First-principles data

Ag2 In1 O4 Sc1 (#164) by DFT (PBEsol) => unit-cell volume 112.8 Å³, number of atoms in the cell 8
Ba1 Na1 Si1 (#63) by r2SCAN+rVV10 => unit-cell volume 401.8 Å³, number of atoms in the cell 12
Pt2 S7 Se1 Sn2 (#8) by PET-OMat-S+D3(BJ) (machine-learned potential) => unit-cell volume 501.1 Å³, number of formula units Z 2
alpha-Hf by DFT (PBEsol) => unit-cell volume (2 atoms) 43.21 Å³
Co1 P4 (#71) by DFT (PBE) => unit-cell volume 156.2 Å³, number of atoms in the cell 10
Mo10 Ta1 W1 (#139) by DFT (PBEsol) => unit-cell volume 373.2 Å³, number of atoms in the cell 24
Cl1 K1 O1 Rb2 (#63) by HSE06 hybrid DFT => unit-cell volume 592.0 Å³, number of formula units Z 4
Ag10PtAu (Fmmm) by HSE06 hybrid DFT => unit-cell volume (Z = 4) 834.5 Å³, volume per atom 17.38 Å³
B2 Co2 La1 (#139) by r2SCAN meta-GGA => unit-cell volume 131.8 Å³, number of atoms in the cell 10
Ba1 Ga1 Ge1 H1 (#156) by MACE-MPA-0+D3(BJ) (machine-learned potential) => unit-cell volume 82.83 Å³, number of formula units Z 1
NaBiS2 (P4/mmm) by DFT (PBEsol) => unit-cell volume 89.48 Å³, number of formula units Z 1
KBiTi2O6 (I-42m) by DFT (PBE) => unit-cell volume 242.8 Å³, number of formula units Z 2, volume per atom 12.14 Å³
Pd1 Pt1 S2 (#98) by revTPSS => unit-cell volume 298.3 Å³, number of formula units Z 4
Bi1 Mn2 Sb1 (#187) by r2SCAN meta-GGA => unit-cell volume (4 atoms) 92.08 Å³, volume per atom 23.02 Å³
BaRu2O6 (P-31m) by r2SCAN meta-GGA => unit-cell volume 134.5 Å³, number of atoms in the cell 9
K3 Se3 Si1 (#12) by r2SCAN+rVV10 => unit-cell volume (Z = 4) 841.1 Å³
marcasite-type OsP2 by BEEF-vdW => unit-cell volume (6 atoms) 89.94 Å³, volume per atom 14.99 Å³
Pb3 S1 Sn2 Te4 (#160) by DFT (PBEsol) => unit-cell volume (hexagonal axes) 924.2 Å³, number of formula units Z 3
MgInBi (F-43m) by PET-OMAD-S (machine-learned potential) => unit-cell volume 344.9 Å³, number of formula units Z 4
fcc Pb by DFT-LDA => unit-cell volume 118.9 Å³, number of atoms in the cell 4
Ge1 Ni2 Ru2 Si3 Sr2 (#5) by r2SCAN meta-GGA => unit-cell volume 355.7 Å³, number of atoms in the cell 20
C1 S3 Sc4 (#65) by r2SCAN meta-GGA => unit-cell volume 264.3 Å³, number of atoms in the cell 16
Ge5 O12 Pb1 (#3) by r2SCAN meta-GGA => unit-cell volume (Z = 1) 177.8 Å³, volume per atom 9.880 Å³
Mo1 Si1 (#221) by PET-OMat-S (machine-learned potential) => unit-cell volume 28.23 Å³, number of formula units Z 1, volume per atom 14.11 Å³